Calculated properties

At the DFT (r2SCAN) level, ZrGa₂Al intermetallic [P4/mmm] shows a unit cell volume of 68.08 Å³ and a number of atoms in the cell of 4.

According to DFT-PBEsol, Mn2Pt5Co [P3m1] has a unit cell volume (Z = 1) of 113.0 Å³ and a volume per atom of 14.13 Å³.

At the PET-OMat-S (machine-learned potential) level, pyrochlore Gd₂Mo₂O₇ shows a unit cell volume of 1150 Å³, a number of formula units Z of 8 and a volume per atom of 13.06 Å³.

According to hybrid DFT (HSE06), Al₂Si₂O₇ [P2₁/c] has a unit cell volume (22 atoms) of 229.4 Å³.

According to DFT (LDA), rock-salt AlSb [Fm-3m] has a unit cell volume of 181.1 Å³ and a number of formula units Z of 4.

According to DFT (LDA), WZrS₂Te₂ [P6̄m2] has a unit cell volume of 127.5 Å³ and a number of formula units Z of 1.

According to PET-MAD-S 1.6 (machine-learned potential), SnGe2Se3 [P3m1] (remark: doubtful: it relaxed to a cell whose proportions differ from the given one's by over 8%) has a unit cell volume (Z = 1) of 151.8 Å³.

According to PET-MAD-S 1.6 (machine-learned potential), In₂SbAlP₃As [Pm] has a unit cell volume (8 atoms) of 202.9 Å³ and a volume per atom of 25.36 Å³.